Calculated properties

Within r2SCAN+rVV10 with HSE06 band edges, Cmcm CaAg(001) on Fm-3m NaCl(100) (remark: this method failed a lab check: a barrier's change between two metals on one substrate) is found to have a Schottky barrier to the conduction band of 1.03 eV and a Schottky barrier to the valence band of 5.65 eV.
Within r2SCAN + spin-orbit coupling, holes in cubic MoSBr (space group F4̄3m, No. 216) (remark: The undoped crystal's own electrons and holes change the coefficient by 10 μV/K or more up to 10¹⁸ per cm³ at 600 K and up to 10²⁰ at 900 K, and the second set's often at heavier doping and lower temperature too. Those values, of which some even have their sign reversed, hang on the gap, and on giving electrons and holes the same relaxation time. r2SCAN usually makes a gap too narrow. HSE06 gives these bands a gap of 1.72 eV; The holes are so heavy that they may hop rather than move in bands, which the calculation assumes) is found to have a thermoelectric power at 900 K and a carrier density of 1e+18 cm⁻³ of -584 uV/K, a thermoelectric power at 900 K and a carrier density of 1e+19 cm⁻³ of 42 uV/K, a thermoelectric power at 900 K and a carrier density of 1e+20 cm⁻³ of 437 uV/K and a thermoelectric power at 900 K and a carrier density of 1e+21 cm⁻³ of 250 uV/K.
Within r2SCAN+rVV10, monoclinic Ba₂Ag₂NpS₅ (space group C2/m, No. 12) is found to have an average volume per atom of 25.1 A^3/atom.
Within MACE-MPA-0 (machine-learned potential), Sr2Ni4SiGe3 (space group Amm2) is found to have a G_VRH of 36.74 GPa, a Hill Young's modulus E_H of 91.65 GPa, a maximum zone-centre vibrational frequency of the computational cell of 296.9 1/cm, an enthalpy of mixing ΔH_mix from the I4/mmm end members SrNi₂Si₂ and SrNi₂Ge₂ of -5.155 meV atom⁻¹, a Poisson's ratio (Voigt–Reuss–Hill average) of 0.247 and a polycrystalline longitudinal sound velocity of 4.231 km/s.
Within rVV10, Pb3Cl3I2Br (space group R3) is found to have a reciprocal of the direction-averaged inverse hole effective mass of 0.903 mₑ, a G_VRH of 7.34 GPa, a Hill Young's modulus E_H of 19.40 GPa, a maximum zone-centre vibrational frequency of the computational cell of 153.4 1/cm, an enthalpy of mixing ΔH_mix from the P3m1 end members PbClI and PbClBr of 2.419 meV atom⁻¹ and a Poisson's ratio (Voigt–Reuss–Hill average) of 0.321.
Within PBEsol+SOC, α-VIr is found to have a Fermi velocity averaged over the Fermi surface of 2.616 10⁵ m/s.
Within DFT-LDA, orthorhombic Pt₂Ni₃CoAl₆ (space group Amm2, No. 38) is found to have a magnetization M of 0.00 μB/atom.
1T-zirconium(IV) sulfide was studied in r2SCAN+rVV10, where its thermal expansion coefficient along the a axis at 300 K equals 9.9 ppm/°C, its thermal expansion coefficient along the b axis at 300 K equals 9.9 ppm/°C and its α_c(300 K) equals 20.0 ppm/°C. Measurements on it find a linear thermal expansion coefficient of 11.7 10⁻⁶/K (300 to 1273 K).
orthorhombic MgCd₂Se₃ (space group Imm2, No. 44) was studied in r2SCAN+rVV10, where its specific heat c_v at 298 K equals 0.292 J g⁻¹ K⁻¹.
monoclinic CrBr₂·2H₂O (space group C2/m, No. 12) was studied in r2SCAN+U+rVV10, where its CBM effective mass equals 1.10 mₑ.
Electrons in InRhO3 (space group Pnma) was studied in HSE06 + spin-orbit coupling, where its maximum PF/τ at 300 K with a Seebeck coefficient of at least 100 μV/K in magnitude equals 2.8 ×10¹⁰ W/(m K² s).
Within r2SCAN meta-GGA, Zr2Ni2AlSb (space group I-42d) is found to have a bulk modulus K of 133 GPa.
Rb2Cu9CdV6O26 (space group Pm) was studied in r2SCAN+U, where its modulus of rigidity equals 27 GPa and its Young modulus equals 73 GPa.
Within r2SCAN+rVV10, the (120) surface of HgBeTe2 (space group Pna21) is found to have a surface energy γ of 0.35 J m⁻².
orthorhombic AgGeS₂ (space group Pmn2₁, No. 31) was studied in HSE06 hybrid DFT, where its theoretical E_gap equals 0.00 eV.
Within HSE06 hybrid DFT, phi-AgIn₂ is found to have a lowest q = 0 optical phonon frequency ν_opt (minus sign if imaginary) of 52.27 1/cm.
CoNiAs2 (space group P-3m1) was studied in r2SCAN meta-GGA, where its bulk modulus K equals 152 GPa.
tetragonal Mn₃Pd₁₂Ge (space group P4/mmm, No. 123) was studied in r2SCAN meta-GGA, where its elastic modulus c11 equals 200 GPa, its elastic modulus c12 equals 149 GPa, its elastic modulus c13 equals 147 GPa, its elastic modulus c33 equals 199 GPa, its elastic modulus c44 equals 77.5 GPa and its elastic modulus c66 equals 79.4 GPa.
Within r2SCAN meta-GGA, rhombohedral Y₃Fe₇Al₂ (space group R3̄m, No. 166) is found to have an average Bader volume of Y of 15.3 Å3, an average Bader volume of Fe of 17.7 Å3 and an average Bader volume of Al of 12.6 Å3.
tetragonal ZnY₂Pd₃ (space group P4/mmm, No. 123) was studied in r2SCAN meta-GGA, where its average volume per atom equals 19.0 A^3/atom.
orthorhombic Sc₄SnCSb (space group Cmcm, No. 63) was studied in r2SCAN meta-GGA, where its theoretical E_gap equals 0.00 eV.
tetragonal Ce₅Ga₂Ge (space group I4/mcm, No. 140) was studied in r2SCAN meta-GGA, where its average Bader volume of Ce equals 24.8 Å3, its average Bader volume of Ga equals 27.6 Å3 and its average Bader volume of Ge equals 29.6 Å3.
YCoNi3Sn6 (space group Cm) (-1% biaxial strain in the (001) plane) was studied in BLYP, where its density of states within about 0.4 eV of the Fermi energy equals 0.596 states/eV per atom.
Within r2SCAN meta-GGA, LaYPd6 (space group P4/mmm) (remark: metallic, and in good metals electrons carry most of the heat) is found to have a Pugh's ratio B/G of 2.43, a v_l of 4.42 km/s, a shear-wave speed c_s of 2.28 km/s, a Debye-averaged speed of sound of 2.55 km/s, a Debye temperature (Θ_D) of 291 K and a glass limit of κ_lat of 0.73 W/(m·K).
Within r2SCAN+rVV10 with HSE06 band edges, ML ZrS₃ supported on Pt(110) (remark: the sheet didn't stay whole; this method failed a lab check: a barrier's change between two contacts, against spectra) is found to have a Schottky barrier to the conduction band of 0.38 eV and a Schottky barrier to the valence band of 1.644 eV.
Within r2SCAN+rVV10, the neutral gallium vacancy (VGa) in tetragonal GaAlSb₂ (space group P4̄m2, No. 115) (in the gallium-rich limit) is found to have a formation enthalpy of 2.74 eV.
Within r2SCAN meta-GGA, rhombohedral MgSiSe₃ (space group R3̄, No. 148) is found to have a crystal density of 4.516 g/cm³, a mean nearest-neighbour distance of 2.502 angstrom, a lattice parameter along the a axis of 6.399 angstrom, a c lattice constant of 18.00 angstrom and an average distance between Si and its 6 nearest neighbours of 2.470 angstrom.
SrGeO3 (space group Pm-3m) was studied in r2SCAN meta-GGA, where its shear modulus of a randomly oriented polycrystal equals 136 GPa, its aggregate Young's modulus equals 331 GPa, its isotropic Poisson's ratio equals 0.214, its C11 equals 332 GPa, its C12 equals 124 GPa and its C13 equals 124 GPa.
Within r2SCAN meta-GGA, orthorhombic LaCo₅Ga₇ (space group Imm2, No. 44) is found to have a magnetization of 0.47 T and a spin polarisation P(E_F) of -37 %.
monoclinic Li₃Zn₂PtO₆ (space group C2/m, No. 12) was studied in HSE06 hybrid DFT, where its theoretical single-spin-channel band gap equals 4.13 eV.
The strontium–yttrium complex (SrHf–YHf) in orthorhombic HfO₂ (hafnium dioxide) (space group Pca2₁, No. 29) was studied in r2SCAN meta-GGA (remark: the host may rearrange around Sr_Hf–Y_Hf(+2); the host may rearrange around Sr_Hf–Y_Hf(+1)), where its (2+/+) thermodynamic transition level above the valence band edge equals -0.19 eV.
Within r2SCAN meta-GGA, a hexagonal CaIn₂(0001) slab (space group P6₃/mmc, No. 194) is found to have a surface energy γ of 0.80 J m⁻².